First-principles data

r²SCAN with spin–orbit coupling gives electrons in CaTe2O5 (P21/c) a (S²σ/τ)_max at room temperature of 4.3 ×10¹⁰ W/(m K² s), a (S²σ/τ)_max at T = 600 K of 9.7 ×10¹⁰ W/(m K² s) and a (S²σ/τ)_max at T = 900 K of 13 ×10¹⁰ W/(m K² s).
r²SCAN+rVV10 shifted to the HSE06 gap gives CsCuTeBr₆ (#5) a calculated onset energy in excess of the band gap E_g of 0.05 eV, an absorption threshold for vertical transitions at α = 10 μm⁻¹ of 2.33 eV, an optical absorption coefficient for vertical transitions at a wavelength of 589 nm of 0.00 per μm and a maximum theoretical PV efficiency for a 0.5-micrometer-thick absorber (direct absorption only) of 16.8 %.
r²SCAN shifted to the HSE06 gap gives SrAsO₃ (#8) a static refractive index n(0) of 1.76, a clamped-ion dielectric permittivity ε(∞) of 3.11, a n at 589 nm of 1.79, a long-wavelength birefringence of 0.137, a Δn at 589 nm of 0.145 and a ν_d of 36.
r²SCAN with spin–orbit coupling gives CB electrons in C₁₄H₂₆CdN₂O₁₂ (#2) (remark: The electrons are so heavy that they may hop rather than move in bands, which the calculation assumes) a thermopower at room temperature for a doping level of 1e+18 cm⁻³ of -699 μV K⁻¹, a thermopower at room temperature for a doping level of 1e+19 cm⁻³ of -500 μV K⁻¹, a thermopower at room temperature for a doping level of 1e+20 cm⁻³ of -301 μV K⁻¹ and a thermopower at room temperature for a doping level of 1e+21 cm⁻³ of -95 μV K⁻¹.
r2SCAN predicts that LaAgZn (#12) has a Fermi-level DOS projected onto La 5d orbitals (per eV per La atom) of 1.21, a Fermi-level DOS projected onto La 4f orbitals (per eV per La atom) of 0.14, a Fermi-level DOS projected onto Ag 4d orbitals (per eV per Ag atom) of 0.048 and a Fermi-level DOS projected onto Zn 3d orbitals (per eV per Zn atom) of 0.008.
r2SCAN predicts that SrCa3 (C2/m) has a cohesion energy of 1.99 eV atom⁻¹ and a D_calc of 1.86 g/cm³.
r²SCAN+rVV10 predicts that Tl3Pu2HfS6 (C2/m) has a Fermi-level DOS projected onto Tl 6s orbitals (per eV per Tl atom) of 0.003, a Fermi-level DOS projected onto Tl 6p orbitals (per eV per Tl atom) of 0.075, a Fermi-level DOS projected onto Pu 6d orbitals (per eV per Pu atom) of 0.21, a Fermi-level DOS projected onto Pu 5f orbitals (per eV per Pu atom) of 2.24, a Fermi-level DOS projected onto Hf 5d orbitals (per eV per Hf atom) of 0.52 and a Fermi-level DOS projected onto S 3p orbitals (per eV per S atom) of 0.037.
r²SCAN with spin–orbit coupling gives holes in Sb2Se3 (C2/m) (remark: The undoped crystal's own electrons and holes change the coefficient by 10 μV/K or more up to 10¹⁸ per cm³ at 600 K and up to 10¹⁹ at 900 K, and the second set's often at heavier doping and lower temperature too. Those values, of which some even have their sign reversed, hang on the gap, and on giving electrons and holes the same relaxation time. r2SCAN usually makes a gap too narrow. HSE06 gives these bands a gap of 0.75 eV) a thermopower at 900 K for a doping level of 1e+18 cm⁻³ of -153 μV K⁻¹, a thermopower at 900 K for a doping level of 1e+19 cm⁻³ of 229 μV K⁻¹, a thermopower at 900 K for a doping level of 1e+20 cm⁻³ of 317 μV K⁻¹ and a thermopower at 900 K for a doping level of 1e+21 cm⁻³ of 148 μV K⁻¹.
r2SCAN predicts that Hf₄NbAl₃ (#123) has an EFG tensor eigenvalue V_zz for Hf of -13.3 ×10²¹ V/m², a Hf quadrupolar asymmetry parameter η_Q of 0.62, a Hf quadrupolar coupling constant C_Q (absolute value) of 1087 MHz, a highest nuclear quadrupole resonance frequency of hafnium of 224 MHz, an EFG tensor eigenvalue V_zz for Nb of 2.03 ×10²¹ V/m² and a Nb quadrupolar asymmetry parameter η_Q of 0.00.
r²SCAN+rVV10 gives ZrTeS4 (Pmn21) an electron effective mass along a of 0.30 mₑ, an electron effective mass along b of 0.47 mₑ and a m_e* along c of 6.3 mₑ.
LDA gives PbSn₂S₂Te (#36) (remark: doubtful: it includes the strain energy of another functional's geometry) a ΔH_f of -0.41 eV atom⁻¹.
r2SCAN predicts that caesium trifluoride (CsF₃) (#140) has a ΔH_f of -1.56 eV atom⁻¹.
HSE06 gives LuAl (#221) (-1.6% uniaxial strain along [001]) a wavenumber of the lowest-lying optical phonon at the Brillouin zone centre (negative if imaginary) of 234.2 cm^-1.
r²SCAN+rVV10 predicts that the (100) surface of CdBeS₂ (#33) has a specific surface energy of 0.62 J/m².
r2SCAN predicts that AcMo₆Se₈ (#148) (remark: the magnetic order is undecided) has a net magnetic moment μ of 0.06 μB/atom.
r²SCAN+rVV10 gives Tl₂MoS₄ (#62) a ΔH_f of -0.57 eV atom⁻¹.